{"formula": "Cs3RbBr4", "sg": "Im-3m", "xc": "PBEsol", "enthalpy of formation [eV per atom]": -1.87}
{"formula": "RbAsSeS5", "sg": "Pmn21, #31", "xc": "r2SCAN+rVV10", "enthalpy of formation [eV per atom]": -0.34}
{"formula": "Zn2TeSe", "sg": "P-4m2", "xc": "r²SCAN", "enthalpy of formation [eV per atom]": -0.68}
{"formula": "W3Al2O12", "sg": "Pbcn, #60", "xc": "r²SCAN", "enthalpy of formation [eV per atom]": -2.59}
{"formula": "Sn7Ba16GeO32", "sg": "C2/m, #12", "xc": "r2SCANh", "enthalpy of formation [eV per atom]": -2.60}
{"formula": "MgTeO4", "sg": "P21/c, #14", "xc": "r²SCAN", "enthalpy of formation [eV per atom]": -1.77}
{"formula": "Zn2Zr2Mg", "sg": "Cmmm, #65", "xc": "r²SCAN", "enthalpy of formation [eV per atom]": -0.21}
{"formula": "Al3Ga8Ca3", "sg": "Immm, #71", "xc": "r²SCAN", "enthalpy of formation [eV per atom]": -0.39}
{"formula": "Ag3ScP2O8", "sg": "C2/m, #12", "xc": "r²SCAN", "enthalpy of formation [eV per atom]": -2.04}
{"formula": "Sn2Se3", "sg": "Pnma", "xc": "r2SCAN+rVV10", "enthalpy of formation [eV per atom]": -0.45}
{"formula": "Ir3Ti2Mg", "sg": "P4/mmm, #123", "xc": "vdW-DF", "remark": "doubtful: it includes the strain energy of another functional's geometry", "enthalpy of formation [eV per atom]": -0.83}
{"formula": "BaScP", "sg": "P4/nmm", "xc": "PBEsol", "enthalpy of formation [eV per atom]": -0.99}
{"formula": "CuTlCl2F", "sg": "I4/mcm, #140", "xc": "r²SCAN", "enthalpy of formation [eV per atom]": -1.26}
{"formula": "HfSrO3", "sg": "Pnma, #62", "xc": "r2SCAN0", "enthalpy of formation [eV per atom]": -3.69, "experiment": "formation enthalpy -426.26 kcal/mol (298 K)"}
{"formula": "Ca4SiO2", "sg": "I4/mmm, #139", "xc": "r²SCAN", "enthalpy of formation [eV per atom]": -2.04}
{"formula": "Ga3Co2Ti3", "sg": "P-62m, #189", "xc": "r²SCAN", "enthalpy of formation [eV per atom]": -0.48}
{"formula": "tetragonal BiOI", "sg": "P4/nmm, #129", "xc": "vdW-DF2", "enthalpy of formation [eV per atom]": -1.04}
{"formula": "YGeTe3", "sg": "R-3, #148", "xc": "r²SCAN", "enthalpy of formation [eV per atom]": -0.89}
{"formula": "AlWTaTi", "sg": "F-43m, #216", "xc": "LDA", "enthalpy of formation [eV per atom]": -0.17}
{"formula": "Al3Ga2InAs6", "sg": "P3m1, #156", "xc": "optB88-vdW", "enthalpy of formation [eV per atom]": -0.44}
{"formula": "Pb2Be2AsP3", "sg": "C2, #5", "xc": "r²SCAN", "enthalpy of formation [eV per atom]": -0.10}
{"formula": "Ir2Ni3Fe2", "sg": "C2/m, #12", "xc": "r²SCAN", "enthalpy of formation [eV per atom]": -0.06}
{"formula": "C4H11ClSi", "sg": "Pna21, #33", "xc": "r2SCAN+rVV10", "enthalpy of formation [eV per atom]": -0.25}
{"formula": "Mg6CaSr2", "sg": "P6/mmm, #191", "xc": "r²SCAN", "enthalpy of formation [eV per atom]": -0.01}
{"formula": "Ti2Mo2Se5Te3", "sg": "P3m1", "xc": "HSE06", "remark": "doubtful: it includes the strain energy of another functional's geometry", "enthalpy of formation [eV per atom]": -0.75}
{"formula": "SnFeSr2O6", "sg": "P4/mmm, #123", "xc": "r2SCAN+U", "enthalpy of formation [eV per atom]": -2.36}
{"formula": "AlZrSb2", "sg": "Amm2, #38", "xc": "LDA", "remark": "doubtful: it includes the strain energy of another functional's geometry", "enthalpy of formation [eV per atom]": -0.49}
{"formula": "TaAgK2Te4", "sg": "Fddd, #70", "xc": "r2SCAN+rVV10", "enthalpy of formation [eV per atom]": -0.71}
{"formula": "Ba3Zn5In2O11", "sg": "F-43m", "xc": "r²SCAN", "enthalpy of formation [eV per atom]": -2.07}
{"formula": "MgNi4Zn8", "sg": "I4/mmm", "xc": "r²SCAN", "enthalpy of formation [eV per atom]": -0.21}
{"formula": "Ni2In-type CaH2", "sg": "P63/mmc", "case": "started as P63/mmc", "xc": "RPA@r2SCAN", "enthalpy of formation [eV per atom]": -0.56, "experiment": "CaH2 (Pnma): formation enthalpy -189 kJ/mol, or -0.653 eV/atom (298.15 K)"}
{"formula": "MoWTi2S8", "sg": "Imm2, #44", "xc": "rev-vdW-DF2", "enthalpy of formation [eV per atom]": -1.15}